First-principles data

r²SCAN gives monoclinic Li₄GeSiO₆ in #5 a theoretical band gap of 6.06 eV.
r²SCAN gives orthorhombic Rh₂O₃ in #60 a m_h* along a of 3.0 m_e, a hole mass along the b-axis of 3.0 m_e and a m_h* along c of 3.5 m_e.
HSE06 + SOC gives AlAs0.6875P0.3125/GaP on GaP(001) an E_c(GaP) - E_c(AlAs₀.₆₈₇₅P₀.₃₁₂₅) of 0.546 eV, an E_v(AlAs₀.₆₈₇₅P₀.₃₁₂₅) - E_v(GaP) of -0.069 eV, a theoretical energy gap of AlAs₀.₆₈₇₅P₀.₃₁₂₅ of 1.741 eV and a theoretical energy gap of GaP of 2.218 eV.
r2SCAN+rVV10 gives tetragonal Hg₃Cs₄Br₁₀ in #139 a CIELAB lightness L* of 47, a CIELAB red-green coordinate a* of -1, a CIELAB b* of 1 and a CIE 1976 a,b chroma of 2.
r²SCAN gives monoclinic NbYCa₂O₆ in #14 a mean atoms-in-molecules (AIM) charge on Ca of 1.60 e, a mean atoms-in-molecules (AIM) charge on Y of 2.21 e, a mean atoms-in-molecules (AIM) charge on Nb of 2.88 e and a mean atoms-in-molecules (AIM) charge on O of -1.38 e.
r2SCAN+rVV10 with HSE06 band edges gives Fm3̄m barium fluoride (110) on top of R3̄m RbSmSe₂(101̄4), lattice match 2 (remark: 4f levels left out) an E_v(BaF₂) - E_v(RbSmSe₂) of -5.23 eV and an E_c(BaF₂) - E_c(RbSmSe₂) of 1.10 eV.
r²SCAN predicts that monoclinic Ga₅Co₂Hf₄ in #10 has a formation energy of -0.46 eV/atom.
PBEsol predicts that rhombohedral OsCsF₆ in #166 (at the lattice parameters of FrOsF₆) has a net magnetization of 0.38 μB per atom.
r²SCAN predicts that rhombohedral CuCNSe in #160 has an electron band mass of 0.54 m_e.
HSE06 predicts that tetragonal ZnTi₂Si in #123 has a θ_D from the mean sound velocity of 412.5 K.
r²SCAN gives cubic PdMgYb₄ in #216 an Yb 5d partial density of states at the Fermi level per eV per Yb atom of 0.79, an Yb 4f partial density of states at the Fermi level per eV per Yb atom of 0.53 and a Pd 4d partial density of states at the Fermi level per eV per Pd atom of 0.11.
PBEsol gives orthorhombic VTiGe₂Si₂ in #22 a B_0 of 152 GPa.
HSE06 + SOC predicts that p-type conduction in orthorhombic ScNaCl₄ in #60 (remark: The holes are so heavy that they may hop rather than move in bands, which the calculation assumes) has a maximum power factor per unit relaxation time (PF/τ) at 600 K of 6.7 ×10¹⁰ W/(m K² s) and a maximum power factor per unit relaxation time (PF/τ) at 900 K of 6.8 ×10¹⁰ W/(m K² s).
HSE06 + SOC predicts that orthorhombic AlCuTeS in #24 has an intrinsic thermopower at 900 K with a scattering rate proportional to the density of states of -904 uV/K.
HSE06 predicts that orthorhombic VMoW₂O₈ in #35 (remark: doubtful: it includes the strain energy of another functional's geometry) has a formation energy of -2.02 eV/atom.
r²SCAN gives monoclinic TiMg₃BaN₄ in #8 (absolute temperature 300 K) a cubic-to-harmonic force ratio in percent at classical thermal displacements of 15, a % of heat-carrying phonon scattering from 4ph processes of 4 and a tunnelling contribution as a percentage of thermal conductivity of 3.